Computed values

We ran r²SCAN on AgSbS<sub>2</sub> (space group Pnma) and found that its electron effective mass along the b axis is 0.17 m_e, its electron effective mass along the a axis is 1.4 m_e and its electron effective mass along c is 1.9 m_e.
When CrKO<sub>3</sub>F (space group P1) is calculated with r²SCAN, the electron effective mass along a direction 17° from [100] is 6.0 m_e, the electron effective mass m* along a direction tilted 21° from the reciprocal axis b* is 7.9 m_e and the m<sub>e</sub>* at 19° from c is 11 m_e.
We ran r²SCAN on Mg2GaPN4 (space group Pmn21) and found that its electron effective mass along the a axis is 0.24 m_e, its electron effective mass along the b axis is 0.38 m_e and its electron effective mass along c is 0.45 m_e.
When TiLiKS<sub>3</sub> (space group C2/c) is calculated with r²SCAN, the electron mass 6° off the [101] direction is 1.1 m_e and the electron mass 4° off the [10−1] direction is 1.2 m_e.
We ran r2SCAN+U on IrCoPrO<sub>6</sub> (space group P312) and found that its in-plane (ab) electron effective mass is 8.1 m_e.
When Fe<sub>5</sub>K<sub>17</sub>O<sub>16</sub> (space group Cm) is calculated with r2SCAN+U, the electron effective mass m* along a direction tilted 10° from the reciprocal axis a* is 0.54 m_e, the m<sub>e</sub>* at 10° from c is 0.55 m_e and the electron effective mass along the b axis is 0.63 m_e.
When CsK2Ag3Bi2 (space group R-3m) is calculated with r2SCAN+rVV10, the in-plane (ab) electron effective mass is 0.19 m_e and the electron effective mass along c is 0.71 m_e.
We ran r2SCAN+rVV10 on C<sub>3</sub>H<sub>8</sub>NaO<sub>6</sub>P (space group P2<sub>1</sub>/c) and found that its electron effective mass along a direction 3° from [100] is 2.8 m_e and its electron effective mass along the b axis is 7.6 m_e.
When InYTe<sub>2</sub> (space group C2/m) is calculated with r2SCAN+rVV10, the electron mass 12° off the ab-plane normal is 0.39 m_e, the electron effective mass along the b axis is 0.55 m_e and the electron effective mass along a direction 12° from [100] is 1.1 m_e.
We ran r²SCAN on ZrMg<sub>4</sub>N<sub>4</sub> (space group P-1) and found that its electron effective mass m<sub>e</sub>* (35° off the b-axis) is 0.30 m_e, its electron effective mass along a direction 23° from [100] is 0.34 m_e and its electron mass 34° off the ab-plane normal is 0.64 m_e.
We ran r2SCAN+rVV10 on SrNa<sub>4</sub>Br<sub>6</sub> (space group Cmcm) and found that its electron effective mass along the a axis is 0.31 m_e, its electron effective mass along c is 0.34 m_e and its electron effective mass along the b axis is 0.37 m_e.
When C<sub>12</sub>H<sub>23</sub>PSe (space group P-1) is calculated with r2SCAN+rVV10, the electron effective mass m* along a direction tilted 7° from the reciprocal axis a* is 0.82 m_e, the electron mass 10° off the [01−1] direction is 5.6 m_e and the electron mass 15° off the [011] direction is 9.8 m_e.
When CuYOS (space group Pmmn) is calculated with r²SCAN, the electron effective mass along the b axis is 0.23 m_e, the electron effective mass along c is 0.37 m_e and the electron effective mass along the a axis is 0.41 m_e.
When AlAuTe<sub>2</sub> (space group Pccm) is calculated with r2SCAN+rVV10, the electron effective mass along c is 0.27 m_e, the electron effective mass along the b axis is 0.30 m_e and the electron effective mass along the a axis is 0.58 m_e.
We ran r2SCAN+U on PdCoLa<sub>2</sub>O<sub>6</sub> (space group R-3) and found that its in-plane (ab) electron effective mass is 3.1 m_e and its electron effective mass along c is 2.6 m_e.
We ran r²SCAN on ZrPuCa<sub>2</sub>N<sub>4</sub> (space group P2/m) and found that its electron mass 8° off the [101] direction is 0.33 m_e, its electron effective mass along the b axis is 0.35 m_e and its electron mass 8° off the [10−1] direction is 0.90 m_e.
When In<sub>3</sub>PdNa<sub>3</sub>O<sub>8</sub> (space group R-3m) is calculated with r²SCAN, the in-plane (ab) electron effective mass is 0.87 m_e and the electron effective mass along c is 1.5 m_e.
We ran r2SCAN+rVV10 on ZrCaNa<sub>2</sub>Se<sub>4</sub> (space group P2/m) and found that its electron effective mass along the b axis is 0.27 m_e, its electron mass 2° off the [101] direction is 0.95 m_e and its electron effective mass along [10−1] is 5.4 m_e.
When ScK<sub>3</sub>Sb<sub>2</sub>O<sub>6</sub> (space group P-3m1) is calculated with r²SCAN, the in-plane (ab) electron effective mass is 0.74 m_e and the electron effective mass along c is 0.98 m_e.
When AlSr<sub>3</sub>Na<sub>3</sub>As<sub>4</sub> (space group P6<sub>3</sub>mc) is calculated with r2SCAN+rVV10, the in-plane (ab) electron effective mass is 0.25 m_e and the electron effective mass along c is 0.29 m_e.
We ran r2SCAN+rVV10 on K2Cd3Te4 (space group Pnma) and found that its electron effective mass along c is 0.18 m_e, its electron effective mass along the a axis is 0.19 m_e and its electron effective mass along the b axis is 0.22 m_e.
When NpPdBaO<sub>6</sub> (space group P-31c) is calculated with r²SCAN, the in-plane (ab) electron effective mass is 4.0 m_e and the electron effective mass along c is 15 m_e.
We ran r²SCAN on Zn<sub>2</sub>Cs<sub>2</sub>O<sub>3</sub> (space group C2/m) and found that its electron effective mass m* along a direction tilted 16° from the reciprocal axis a* is 0.29 m_e, its electron effective mass along the b axis is 0.30 m_e and its m<sub>e</sub>* at 16° from c is 0.52 m_e.
We ran r2SCAN+U on Na<sub>2</sub>Mn(SO<sub>4</sub>)<sub>2</sub>·4H<sub>2</sub>O (space group P2<sub>1</sub>/c) and found that its m<sub>e</sub>* at 16° from c is 0.51 m_e, its electron effective mass along the b axis is 0.53 m_e and its electron effective mass m* along a direction tilted 16° from the reciprocal axis a* is 0.54 m_e.